{"compound": "SrAu4Cd2", "space_group": "I4/mmm", "system": "(101) surface, outermost layer a half-occupied layer of Sr, subsurface Cd", "method": "r²SCAN", "WF [eV]": 3.18}
{"compound": "YMgNi4", "space_group": "F-43m", "system": "(100) surface, outermost layer a half-occupied layer of Y, subsurface 2 Ni", "method": "r²SCAN", "WF [eV]": 3.16}